DFT results

Mn5(HAsO4)2(AsO4)2·10H2O (space group P-1) | r2SCAN+U | Weiss temperature -27 K